First-principles data

crystal, space group, case, theory, remark, result
Hf3Ru, Immm, -, r2SCAN, -, distance to the convex hull 61 meV atom⁻¹; crystal binding energy relative to isolated atoms 6.72 eV/atom; DOS at the Fermi level 0.82 per eV per atom; γ_bare 7.76 mJ/(mol K²); mass density 13.59 g cm⁻³; ΔE_f with SOC -0.377 eV/atom
ZrFe4Ge2, Pnnm, -, r2SCAN, -, distance to the convex hull 42 meV atom⁻¹; crystal binding energy relative to isolated atoms 4.85 eV/atom; DOS at the Fermi level 0.43 per eV per atom; γ_bare 7.00 mJ/(mol K²); mass density 7.66 g cm⁻³
GaSnO(BO3), Pnma, -, r2SCAN, -, heat capacity at 50 K and constant volume 18.9 J/(mol K); heat capacity at 100 K and constant volume 49.0 J/(mol K); heat capacity at 200 K and constant volume 92.4 J/(mol K); heat capacity at 298 K and constant volume 118.3 J/(mol K); heat capacity at 600 K and constant volume 152.6 J/(mol K); heat capacity at 1000 K and constant volume 165.2 J/(mol K)
YRu2GeSi, I4mm, "(001) biaxial strain, ε = +1%", PBEsol+DMFT, -, γ 5.585 mJ/(mol K²)
PtBi2Se, R-3m, -, r2SCAN+rVV10, -, distance to the convex hull 98 meV atom⁻¹; crystal binding energy relative to isolated atoms 3.73 eV/atom; DOS at the Fermi level 0.42 per eV per atom; γ_bare 4.00 mJ/(mol K²); mass density 11.53 g cm⁻³; ΔE_f with SOC -0.158 eV/atom
Sr4AgAuN2, Amm2, -, r2SCAN, -, distance to the convex hull 5 meV atom⁻¹; crystal binding energy relative to isolated atoms 3.52 eV/atom; DOS at the Fermi level 0.05 per eV per atom; γ_bare 0.88 mJ/(mol K²); mass density 5.96 g cm⁻³; ΔE_f with SOC -0.634 eV/atom
Ni6SnTe2, I4mm, -, r2SCAN, -, distance to the convex hull 38 meV atom⁻¹; crystal binding energy relative to isolated atoms 4.11 eV/atom; DOS at the Fermi level 0.56 per eV per atom; γ_bare 11.79 mJ/(mol K²); mass density 8.86 g cm⁻³; ΔE_f with SOC -0.139 eV/atom
Ti4NbCo, P4/mmm, -, PBEsol+DMFT, -, γ 20.736 mJ/(mol K²)
Mg5ScS6, C2/m, -, r2SCAN, -, distance to the convex hull 78 meV atom⁻¹; crystal binding energy relative to isolated atoms 4.20 eV/atom; DOS at the Fermi level 0.10 per eV per atom; γ_bare 2.8 mJ/(mol K²); mass density 2.78 g cm⁻³
LaNi4Sb2, R-3m, -, PBEsol+DMFT, -, γ 17.507 mJ/(mol K²)
Ge2WSe7, P2, -, "PET-MAD, harmonic, on a structure that the potential relaxed and DFT didn't", -, "upper-to-lower edge frequency ratio of the lowest phonon band gap (machine-learning potential, 1 if no gap) 1.12; ZPE (MLIP) 29.7 meV atom⁻¹; vibrational entropy at 298 K from a machine-learning potential 375 J/(mol K)"
CsMoReO7, Cmc2_1, temperature: 300, "PET-MAD, anharmonic (SCPH), at 300 K, on a structure that the potential relaxed and DFT didn't", -, V(300 K) from SCPH with an ML potential 16.56 Å³ per atom; SCPH vibrational entropy S_vib at 300 K (MLIP) 249 J/(mol K)
La2CuAg3Sn4, P-4m2, -, r2SCAN, -, distance to the convex hull 44 meV atom⁻¹; crystal binding energy relative to isolated atoms 3.78 eV/atom; DOS at the Fermi level 0.38 per eV per atom; γ_bare 8.8 mJ/(mol K²); mass density 7.89 g cm⁻³; ΔE_f with SOC -0.438 eV/atom
Tb2Rh3Sn5, Cmc2_1, -, r2SCAN, 4f levels left out, distance to the convex hull 0.0 meV atom⁻¹; DOS at the Fermi level 0.40 per eV per atom; γ_bare 9.3 mJ/(mol K²); mass density 9.64 g cm⁻³; ΔE_f with SOC -0.762 eV/atom
Hf4FeCo2, R-3m, -, r2SCAN, -, distance to the convex hull 143 meV atom⁻¹; crystal binding energy relative to isolated atoms 5.80 eV/atom; DOS at the Fermi level 0.57 per eV per atom; γ_bare 9.38 mJ/(mol K²); mass density 12.27 g cm⁻³; ΔE_f with SOC -0.158 eV/atom
Hf4ZrMo, C2/m, -, r2SCAN, -, distance to the convex hull 66 meV atom⁻¹; crystal binding energy relative to isolated atoms 6.11 eV/atom; DOS at the Fermi level 1.09 per eV per atom; γ_bare 15.42 mJ/(mol K²); mass density 11.71 g cm⁻³; ΔE_f with SOC 0.014 eV/atom
Mn5Pt6Ga, Immm, -, r2SCAN, -, distance to the convex hull 19 meV atom⁻¹; crystal binding energy relative to isolated atoms 5.15 eV/atom; DOS at the Fermi level 0.28 per eV per atom; γ_bare 7.9 mJ/(mol K²); mass density 14.23 g cm⁻³; ΔE_f with SOC -0.707 eV/atom
Mn3PtO8, R-3m, -, r2SCAN+U+rVV10, -, vibrational entropy at 50 K 10 J/(mol K); vibrational entropy at 100 K 35 J/(mol K); vibrational entropy at 200 K 101 J/(mol K); vibrational entropy at 298 K 172 J/(mol K); vibrational entropy at 600 K 342 J/(mol K); vibrational entropy at 1000 K 486 J/(mol K)
CrFe2GaC, P4/mmm, -, PBEsol+DMFT, -, γ 88.35 mJ/(mol K²)
NaVO2, C2/m, -, r2SCAN+U, -, heat capacity at 50 K and constant volume 5.2 J/(mol K); heat capacity at 100 K and constant volume 26.0 J/(mol K); heat capacity at 200 K and constant volume 61.6 J/(mol K); heat capacity at 298 K and constant volume 78.4 J/(mol K); heat capacity at 600 K and constant volume 93.6 J/(mol K); heat capacity at 1000 K and constant volume 97.6 J/(mol K)
Cd2SnAs4, Pnma, -, r2SCAN+rVV10, -, vibrational entropy at 50 K 48.3 J/(mol K); vibrational entropy at 100 K 115.5 J/(mol K); vibrational entropy at 200 K 214.2 J/(mol K); vibrational entropy at 298 K 279.3 J/(mol K); vibrational entropy at 600 K 398.3 J/(mol K); vibrational entropy at 1000 K 486.5 J/(mol K)
Zr4PN2, Cmcm, -, r2SCAN, -, distance to the convex hull 97 meV atom⁻¹; crystal binding energy relative to isolated atoms 6.67 eV/atom; DOS at the Fermi level 0.41 per eV per atom; γ_bare 6.72 mJ/(mol K²); mass density 6.69 g cm⁻³
Ba2Pt4AgSn3, P-4m2, -, r2SCAN, -, distance to the convex hull 38 meV atom⁻¹; crystal binding energy relative to isolated atoms 4.69 eV/atom; DOS at the Fermi level 0.49 per eV per atom; γ_bare 11.5 mJ/(mol K²); mass density 10.52 g cm⁻³; ΔE_f with SOC -0.709 eV/atom
SrLaPd4In2, P-6m2, -, r2SCAN, -, distance to the convex hull 14 meV atom⁻¹; crystal binding energy relative to isolated atoms 4.13 eV/atom; DOS at the Fermi level 0.46 per eV per atom; γ_bare 8.72 mJ/(mol K²); mass density 8.03 g cm⁻³